Ti4N (Pm-3m, no. 221) by r2SCAN meta-GGA -> average volume per atom 14.4 Å³/atom
EuBe2P2 (P-3m1, no. 164) by r2SCAN meta-GGA -> average volume per atom 16.6 Å³/atom